Computed values

Within r²SCAN, Pd5InAs [P4/mmm] is found to have a temperature coefficient of resistivity at 300 K of 0.35 % per K, a specific electrical resistance at 77 K of 2.3 μΩ·cm, an electrical resistivity ρ at 300 K of a 8 nm wire oriented along the most favourable of the three axes of 40 μΩ·cm, a current-weighted MFP at 300 K of 29 nm, a Drude lifetime τD at T = 300 K of 36 fs and a κel at 300 K from the Wiedemann–Franz relation of 57 W m⁻¹ K⁻¹.
Li2In3Sn3 [R-3m, No. 166] was studied in r²SCAN, where its spin polarization P of the electric current (P < 0 for minority spin) equals 0.00 %, its ωp,min over all directions equals 1.01 eV, its maximum directional plasma frequency ωp,max equals 2.77 eV, its electron mean free path–resistivity product λρ_0 equals 53.9 10⁻¹⁶ Ω m², its ρλ along the best axis equals 38.7 10⁻¹⁶ Ω m² and its (ρλ)_max (worst axis) equals 251.3 10⁻¹⁶ Ω m².
Within GGA-PBEsol, ZrFeRhGa [F-43m, No. 216] (-0.75% biaxial strain in the (001) plane) (remark: without LO-TO splitting) is found to have an ω_max(Γ) of 232 cm⁻¹.
Mg2CuAu9 [P4/mmm, No. 123] was studied in r²SCAN, where its electronic DOS at the Fermi energy equals 0.29 per eV per atom.